DFT results

When SnGeSi in Imm2 is calculated with PET-OMat-S (machine-learned potential) (remark: doubtful), the volume per atom is 21.4 Å³/atom.
When FeCr3 in Cmcm, #63 (biaxially strained by -0.8% in the (001) plane) is calculated with r²SCAN, the unit cell dimension a is 5.580 angstrom, the lattice parameter b is 7.962 angstrom, the length of lattice vector c is 4.025 angstrom, the theoretical density is 7.868 g cm⁻³, the mean NN distance is 2.420 angstrom and the minimum distance from Fe to its nearest neighbors is 2.418 angstrom.
We ran HSE06 on B on Si's site next to Ge on Si's site in beta-Si3N4 in P63/m and found that its acceptor level (0/-1) above E_v is 0.85 eV and its acceptor level (0/-1) below E_c is 4.92 eV.
We ran r2SCAN+rVV10 on BiTe2 in C2/m, #12 and found that its Bi 6s orbital occupancy per atom is 2.0, its occupied Bi 6s band centre relative to the VBM is -11.01 eV, its Bi 6p orbital occupancy per atom is 2.6, its Te 5s orbital occupancy per atom is 1.9, its occupied Te 5s band centre relative to the VBM is -11.01 eV and its Te 5p orbital occupancy per atom is 4.3.
We ran PET-OMat-S (machine-learned potential) on ErOF in R-3m, #166 and found that its volume per atom is 13.0 Å³/atom.
When Mg3In2S6 in C2/m is calculated with r²SCAN, the average sound velocity v_m is 3.72 km/s, the maximum sound velocity over all directions is 6.11 km/s, the speed of the slowest acoustic mode in its slowest direction is 3.19 km/s, the Z_ac (polycrystalline) is 20.9 MRayl and the κ_min (Cahill, 300 K) is 0.83 W m⁻¹ K⁻¹.
We ran GGA-PBEsol on Ni2Se3 in R-3, #148 (lattice parameters set to V2Se3 values) and found that its mean NN distance is 2.388 angstrom and its Ni-site bond length averaged over the 6 nearest neighbours is 2.405 angstrom.
When Ni4Co3V in I4/mmm, #139 is calculated with r²SCAN, the spontaneous magnetization is 0.88 T and the Fermi-level spin polarization is -34 %.